DFT results

According to DFT-r2SCAN, hexagonal ScZrNi₄In₂ [P6̄m2] has an unscreened free-carrier plasma energy ħω_p of 4.22 eV, a minimum unscreened plasma energy over polarizations of 3.87 eV, an energy of the lowest-lying plasmon of 13.29 eV, an absorptance averaged over the solar spectrum in the opaque limit of 44 %, a T_lum (film thickness 10 nm) of 34 % and a hyperbolic spectral bandwidth Δ(ħω) of 0.00 eV.

At the DFT-r2SCAN level, Pd3Hg [I4/mmm] shows an unscreened free-carrier plasma energy ħω_p of 4.69 eV, a minimum unscreened plasma energy over polarizations of 4.15 eV, a localized surface plasmon resonance quality factor −ε1/ε2 at 633 nm of 0.49, an absorptance averaged over the solar spectrum in the opaque limit of 36 %, a T_lum (film thickness 10 nm) of 28 % and a hyperbolic spectral bandwidth Δ(ħω) of 0.00 eV.

According to DFT-r2SCAN, tetragonal LaTcSiN [P4/nmm] has an unscreened free-carrier plasma energy ħω_p of 3.67 eV, a minimum unscreened plasma energy over polarizations of 1.71 eV, an energy of the lowest-lying plasmon of 14.53 eV, a threshold photon energy ħω_ib for interband absorption of 0.30 eV, an absorptance averaged over the solar spectrum in the opaque limit of 54 % and a T_lum (film thickness 10 nm) of 33 %.

According to DFT-r2SCAN, CrAl2 [Cmcm] has an unscreened free-carrier plasma energy ħω_p of 3.69 eV, a minimum unscreened plasma energy over polarizations of 0.92 eV, an energy of the lowest-lying plasmon of 17.98 eV, an absorptance averaged over the solar spectrum in the opaque limit of 47 %, a T_lum (film thickness 10 nm) of 21 % and a hyperbolic spectral bandwidth Δ(ħω) of 0.28 eV.

At the DFT-r2SCAN level, monoclinic IrPd₃Ge₄ [Pm] shows an unscreened free-carrier plasma energy ħω_p of 3.92 eV, a minimum unscreened plasma energy over polarizations of 2.94 eV, an energy of the lowest-lying plasmon of 18.42 eV, an absorptance averaged over the solar spectrum in the opaque limit of 46 %, a T_lum (film thickness 10 nm) of 22 % and a hyperbolic spectral bandwidth Δ(ħω) of 0.00 eV.

At the r2SCAN+U level, Pa2NpO6 [P-3m1] shows an unscreened free-carrier plasma energy ħω_p of 1.24 eV, an energy of the lowest-lying plasmon of 12.55 eV, an absorptance averaged over the solar spectrum in the opaque limit of 83 %, a T_lum (film thickness 10 nm) of 86 % and an average interband ε₂ between 800 and 2500 nm of 4.2.

At the DFT-r2SCAN level, tetragonal LaY₂Al₃ [P4/mmm] shows an unscreened free-carrier plasma energy ħω_p of 3.17 eV, a minimum unscreened plasma energy over polarizations of 2.40 eV, an energy of the lowest-lying plasmon of 12.91 eV, a localized surface plasmon resonance quality factor −ε1/ε2 at 633 nm of 0.12, an absorptance averaged over the solar spectrum in the opaque limit of 40 % and a T_lum (film thickness 10 nm) of 17 %.

At the DFT-r2SCAN level, rhombohedral Ba₂Cu₂Zn₁₅ [R3̄m] shows an unscreened free-carrier plasma energy ħω_p of 4.16 eV, a minimum unscreened plasma energy over polarizations of 3.81 eV, an energy of the lowest-lying plasmon of 11.38 eV, a localized surface plasmon resonance quality factor −ε1/ε2 at 633 nm of 0.49, an absorptance averaged over the solar spectrum in the opaque limit of 27 % and a T_lum (film thickness 10 nm) of 17 %.

At the DFT-r2SCAN level, Pd8Zn3As2 [Cmmm] shows an unscreened free-carrier plasma energy ħω_p of 3.71 eV, a minimum unscreened plasma energy over polarizations of 3.29 eV, a localized surface plasmon resonance quality factor −ε1/ε2 at 633 nm of 0.37, an absorptance averaged over the solar spectrum in the opaque limit of 38 %, a T_lum (film thickness 10 nm) of 28 % and a hyperbolic spectral bandwidth Δ(ħω) of 0.00 eV.

At the DFT-r2SCAN level, WFe4Pt [F-43m] shows an unscreened free-carrier plasma energy ħω_p of 3.59 eV, an energy of the lowest-lying plasmon of 17.15 eV, an absorptance averaged over the solar spectrum in the opaque limit of 38 %, a T_lum (film thickness 10 nm) of 15 % and an average interband ε₂ between 800 and 2500 nm of 53.

According to DFT-r2SCAN, orthorhombic Sr₇Sn₃O₂ [Cmmm] has an unscreened free-carrier plasma energy ħω_p of 1.53 eV, a minimum unscreened plasma energy over polarizations of 1.29 eV, an energy of the lowest-lying plasmon of 8.09 eV, an absorptance averaged over the solar spectrum in the opaque limit of 63 %, a T_lum (film thickness 10 nm) of 43 % and a hyperbolic spectral bandwidth Δ(ħω) of 0.02 eV.

At the DFT-r2SCAN level, orthorhombic MgZn₁₀Ga₂ [Fmmm] shows an unscreened free-carrier plasma energy ħω_p of 6.80 eV, a minimum unscreened plasma energy over polarizations of 6.09 eV, an energy of the lowest-lying plasmon of 12.42 eV, a localized surface plasmon resonance quality factor −ε1/ε2 at 633 nm of 1.4, an absorptance averaged over the solar spectrum in the opaque limit of 15 % and a T_lum (film thickness 10 nm) of 11 %.